Ta2Zn2C (space group R-3m, No. 166) was studied in GGA-PBEsol, where its cell volume (hexagonal axes, 15 atoms) equals 214.6 Å³.
CsGeI2Br (space group Pc, No. 7) was studied in r2SCAN+rVV10, where its cell volume equals 396.5 Å³ and its number of formula units Z equals 2.
Within SG4, Ni7PtSn8 (space group P-3m1, No. 164) is found to have a cell volume of 274.9 Å³ and a number of atoms in the cell of 16.
HfZr3Cu2 (space group P4mm, No. 99) was studied in HSE06 hybrid DFT, where its cell volume equals 116.3 Å³ and its number of formula units Z equals 1.
V2Re (space group I4/mmm, No. 139) was studied in BEEF-vdW, where its cell volume (Z = 2) equals 82.68 Å³.
Within r2SCAN+U+rVV10, PbV2Cl6 (space group P-31m) is found to have a cell volume of 221.6 Å³ and a number of formula units Z of 1.
Ag2AlGaTe4 (space group I-4, No. 82) was studied in GGA-PBE, where its cell volume equals 502.1 Å³, its number of formula units Z equals 2 and its volume per atom equals 31.38 Å³.
SbB3N4 (space group Pmm2) was studied in GFN1-xTB (tight binding), where its cell volume equals 106.9 Å³ and its number of atoms in the cell equals 8.
SrAu2O4 (space group I41/a, No. 88) was studied in r2SCAN meta-GGA, where its cell volume equals 393.4 Å³, its number of formula units Z equals 4 and its volume per atom equals 14.05 Å³.
Within GGA-PBEsol, Sc3AlO6 (space group Cm, No. 8) is found to have a cell volume (Z = 2) of 223.9 Å³ and a volume per atom of 11.19 Å³.
Within r2SCAN meta-GGA, lead iron tantalate (space group P4/mmm, No. 123) (remark: not the ground state) is found to have a cell volume of 128.6 Å³ and a number of formula units Z of 1.
Within GGA-PBEsol, gallium nitride is found to have a cell volume (4 atoms) of 47.32 Å³.
Within AM05, α-gallium telluride (remark: it relaxed far from the starting structure) is found to have a cell volume of 1027 Å³ and a number of formula units Z of 12.
Within PET-OMAD-S (machine-learned potential), ordered ZnS0.5Se0.5 (space group P63mc, No. 186) is found to have a cell volume of 166.0 Å³, a number of atoms in the cell of 8 and a volume per atom of 20.75 Å³.
Within GGA-PBEsol, Mn3Co2Ni7 (space group P2/m) is found to have a cell volume (12 atoms) of 127.5 Å³.
ordered Sn0.1Ge0.9 (space group Imm2, No. 44) was studied in PET-OMAD-S (machine-learned potential), where its cell volume (20 atoms) equals 477.8 Å³.
Within r2SCAN+rVV10, Ca6Ni2Zn3As6 (space group P-62m, No. 189) is found to have a cell volume of 361.4 Å³ and a number of formula units Z of 1.
LaCuSb2 (space group P4/nmm, No. 129) was studied in r2SCAN+rVV10, where its cell volume equals 197.9 Å³, its number of formula units Z equals 2 and its volume per atom equals 24.74 Å³.
Ca5Mn2O7 (space group R-3m, No. 166) was studied in r2SCAN+U, where its cell volume (hexagonal axes, Z = 3) equals 541.8 Å³.
Within PET-MAD-S 1.6 (machine-learned potential), Y2Cl3I3 (space group P-6, No. 174) (remark: doubtful: it relaxed to a cell whose proportions differ from the given one's by over 8%) is found to have a cell volume of 266.5 Å³ and a number of formula units Z of 1.
Within BEEF-vdW, MgSnZn2Te4 (space group I-4, No. 82) is found to have a cell volume (16 atoms) of 567.0 Å³.
Within GGA-PBEsol, NaCuGa2O4 (space group P-6m2) is found to have a cell volume of 93.08 Å³, a number of formula units Z of 1 and a volume per atom of 11.63 Å³.
Ga4PAsSb2 (space group P-4m2) was studied in rSCAN, where its cell volume equals 200.5 Å³ and its number of formula units Z equals 1.
Within GGA-PBEsol, LiCo2P2 (space group I4/mmm, No. 139) is found to have a cell volume of 121.5 Å³ and a number of atoms in the cell of 10.
Mg2PdAl (space group P63/mmc, No. 194) was studied in HSE06 hybrid DFT, where its cell volume (Z = 2) equals 144.2 Å³.
Within HISS+SOC, Ta2GeB (space group P63/mmc, No. 194) is found to have a cell volume (Z = 2) of 115.7 Å³.
CoNiHg2 (space group P4/mmm, No. 123) was studied in PET-OMat-S (machine-learned potential) (remark: not the ground state), where its cell volume equals 62.80 Å³, its number of formula units Z equals 1 and its volume per atom equals 15.70 Å³.
Within PET-OMAD-S (machine-learned potential), GeAs2S2Te2 (space group Imm2, No. 44) is found to have a cell volume (Z = 2) of 334.5 Å³.
Within GGA-PBEsol, KLiH2O2 (space group Pm, No. 6) is found to have a cell volume of 74.85 Å³ and a number of formula units Z of 1.
SrBiNO2 (space group I4/mcm) was studied in GGA-PBE, where its cell volume (20 atoms) equals 321.0 Å³.
CaNi2As2 (space group I4/mmm, No. 139) was studied in r2SCAN meta-GGA, where its cell volume equals 163.3 Å³ and its number of atoms in the cell equals 10.
K3MnF5 (space group P4/mbm, No. 127) was studied in PBE+U, where its cell volume (Z = 2) equals 335.9 Å³ and its volume per atom equals 18.66 Å³.